First-principles data

rhombohedral Bi2Te3 [R-3m] / r2SCAN+rVV10 / compliances at 0 K (S11 + S12): 14.9 1/TPa / compliances at 0 K (S13): -8.58 1/TPa / compliances at 0 K (S33): 41.6 1/TPa